Computed values

DFT (r2SCAN) run on Zr4C3O (Cmmm) finished: resistivity ρ at 300 K = 17 micro-ohm cm